DFT results

Crystal & Space group & Case & Functional & Remark & Result \\
\hline
triclinic Rb$_{2}$MnGeI$_{6}$ & P1, no. 1 & - & r2SCAN+U+rVV10 & - & electron effective mass m* 0.76 m₀ \\
tetragonal Ca$_{8}$Bi$_{4}$H$_{2}$O & I4/mmm, no. 139 & - & r2SCAN+rVV10 & - & number of 6s electrons per bismuth atom in filled states 1.8; centre of gravity of the occupied Bi 6s states with respect to the top of the valence band -10.19 eV; number of 6p electrons per bismuth atom in filled states 4.9; centre of gravity of the occupied Bi 6p states with respect to the top of the valence band -1.57 eV; number of 2p electrons per oxygen atom in filled states 5.4; centre of gravity of the occupied O 2p states with respect to the top of the valence band -4.00 eV \\
orthorhombic tungstyl chloride & Pmc2$_{1}$, no. 26 & -3% biaxial strain in the (100) plane, other dimensions held & r2SCAN+rVV10 & without LO-TO splitting & highest optical phonon frequency at Γ 1063 cm-1 \\
rutile titanium(IV) oxide & P4$_{2}$/mnm, no. 136 & Mg-Ga pair (Mg$_\text{Ti}$–Ga$_\text{Ti}$) & HSE & sensitive to the host's soft mode & metastable (-/2-) CTL above the VBM 0.33 eV; metastable (-/2-) CTL below the CBM 3.05 eV; metastable (2-/3-) CTL above the VBM 0.37 eV; metastable (2-/3-) CTL below the CBM 3.01 eV \\
rhombohedral SnP$_{2}$Se$_{6}$ & R3, no. 146 & - & HSE & - & E$_{f}$ -0.22 eV/atom \\
CaPd6Sn4 & R-3m & - & r2SCAN+rVV10 & - & computed energy gap 0.00 eV \\
tetragonal Nb$_{5}$Ge$_{2}$Sb & I4/mcm, no. 140 & - & r²SCAN & - & ρ × λ (worst axis) 15.6 ×10⁻¹⁶ Ω m² \\
rhombohedral Ba$_{2}$MgB$_{6}$O$_{12}$ & R$\bar{3}$, no. 148 & - & r²SCAN & - & energy above the ground-state hull 0.0 meV per atom; cohesive energy (E$_{coh}$) 6.53 eV/atom; ρ 3.84 g/cm^3 \\
KAgHgS2 & C2/m & +3% biaxial strain in the (010) plane, other dimensions held & HLE16 & - & computed energy gap 1.48 eV \\
rhombohedral Bi$_{3}$ScS$_{6}$ (bismuth scandium sulfide) & R$\bar{3}$, no. 148 & - & r2SCAN+rVV10 & - & G-modulus 16.0 GPa; Young's modulus E 43.9 GPa; Poisson's ratio ν 0.37; ρ 5.51 g/cm^3; hydrostatic bulk modulus 55.4 GPa; universal elastic anisotropy (A$_{U}$) 1.1 \\
tetragonal Nb$_{2}$Co$_{2}$InSb (niobium cobalt indium antimonide) & I$\bar{4}$2d, no. 122 & - & r²SCAN & - & hole effective mass in the ab plane 0.39 m₀; effective hole mass along the crystallographic c axis 1.8 m₀ \\
rhombohedral KLiMn$_{2}$F$_{6}$ (potassium lithium manganese fluoride) & R3, no. 146 & - & r2SCAN+U shifted to the HSE06 gap & - & long-wavelength index of refraction 1.46; electronic dielectric constant 2.15; real refractive index (589 nm) 1.47; double refraction at long wavelengths 0.002; refractive-index anisotropy at 589 nm 0.002; Abbe coefficient 73 \\
orthorhombic CsOsWO6 & Imma, #74 & - & r2SCAN shifted to the HSE06 gap & - & computed optical absorption onset relative to E$_{g}$ 0.40 eV; photon energy at which the direct absorption coefficient reaches 10 μm⁻¹ 2.30 eV; coefficient of direct absorption for 589 nm light 0.28 per μm; ideal PCE at 0.5 μm absorber thickness (direct transitions only) 15.5 % \\
triclinic Pt$_{5}$S$_{4}$Se$_{3}$Te$_{3}$ & P1, no. 1 & neutral Se vacancy (V$_\text{Se}$) (site 1 of 3), 30-atom cell, from the pure elements & HSE06+D3(BJ) & doubtful: it includes the strain energy of another functional's geometry & defect formation energy 2.20 eV \\
orthorhombic intermetallic PrAuZn & Pnma, no. 62 & - & r2SCAN+rVV10 & - & E$_{f}$ -0.69 eV/atom \\
orthorhombic HfRhGe$_{2}$ (hafnium rhodium germanide) & Pbam, no. 55 & - & r²SCAN & - & Im ε$_{inter}$ at ħω = 3 eV 16; Im ε$_{inter}$ at ħω = 5 eV 13 \\
rhombohedral SrNi$_{2}$V$_{2}$O$_{8}$ (strontium nickel vanadium oxide) & R$\bar{3}$, no. 148 & - & r2SCAN+U & - & energy above the ground-state hull 27 meV per atom; ρ 4.66 g/cm^3 \\
hexagonal Cd$_{6}$SeS$_{5}$ & P$\bar{6}$2m, no. 189 & - & HSE & - & V/N 21.0 A^3/atom \\
Zr2NiPdSn2 & Pm & - & r²SCAN & - & conduction-band effective mass 20° off the bc-plane normal 0.46 m₀; electron effective mass m$_{e}$* along the b direction 0.83 m₀; effective electron mass at 5° to the [10$\bar{1}$] direction 0.86 m₀ \\
rhombohedral Ca$_{2}$CdNpO$_{6}$ (calcium cadmium neptunium oxide) & R3, no. 146 & - & r2SCAN+U & - & energy above the ground-state hull 31 meV per atom; ρ 6.12 g/cm^3 \\
monoclinic Sr$_{2}$DyNbO$_{6}$ (strontium dysprosium niobium oxide) & P2$_{1}$/c, no. 14 & - & r²SCAN & - & magnitude of C$_{Q}$(Nb) 10.6 MHz; highest nuclear quadrupole resonance frequency of niobium 1.69 MHz \\
tetragonal intermetallic Ce$_{2}$Pd$_{2}$In & P4/mbm, no. 127 & - & r²SCAN & - & ρ 8.57 g/cm^3 \\
monoclinic La$_{6}$Ge$_{2}$SiTe$_{3}$ & C2/m, no. 12 & - & r2SCAN+rVV10 & - & lanthanum 5d density of states at the Fermi energy per eV per lanthanum atom 0.076; lanthanum 4f density of states at the Fermi energy per eV per lanthanum atom 0.018; germanium 4s density of states at the Fermi energy per eV per germanium atom 0.00; germanium 4p density of states at the Fermi energy per eV per germanium atom 0.14; silicon 3p density of states at the Fermi energy per eV per silicon atom 0.12; tellurium 5s density of states at the Fermi energy per eV per tellurium atom 0.00 \\
hexagonal HfZrCSb & P$\bar{6}$m2, no. 187 & - & GGA-PBEsol & - & lowest optical phonon frequency at Γ (imaginary shown as negative) 66.67 cm-1; phonon-induced electrical resistivity parallel to the basal plane at room temperature 18.17 μΩ-cm; phonon resistivity ρ$_{ph}$ parallel to c at room temperature 34.74 μΩ-cm; electron-phonon coupling parameter 0.484; mean free path of electrons at room temperature 6.080 nm \\